DFT results

Task: estimate the r²SCAN result for orthorhombic K2Hf2O5 (Pnna).
Answer: electron Frohlich coupling 4.59, electron polaron binding 281 meV, electron polaron mass 5.5 m_e and mean longitudinal polar phonon 57 meV

Q: What does r2SCAN+rVV10 give for orthorhombic AlGaN2 (100) [wurtzite (11-20)] deposited on rhombohedral CaPdF6 (01-12)?
A: The work of separation is 2.33 J/m², the shortest distance across is 1.75 Å and the interface dipole is -1.05 eV.

Q: What does r2SCAN with HSE06 band edges give for a tin dopant on an indium site in cubic InGa7As8 (F-43m) (growth conditions giving the lowest defect formation energy) (remark: further charges may be stable)?
A: The formation energy with Fermi level in mid gap is -0.14 eV.

Q: What does r2SCAN+rVV10 give for a film of Cu3Au (111) on Sn-terminated orthorhombic perovskite-type CaSnO3 (010)?
A: The spacing is 1.92 Å.